Q: What does r2SCAN give for Fe at infinite dilution in cubic ScZrMo4 (space group F-43m) (remark: it replaces Mo; with a chemical potential of 0.0 eV for the replaced atom)?
A: The solution energy E_sol (elemental solute reference) is 0.25 eV.